{"formula": "IrRuY2", "sg": "Fm-3m, cubic", "case": "(110) facet", "xc": "r2SCAN meta-GGA", "Ead (intact CH4, r2SCAN) [eV]": -0.25}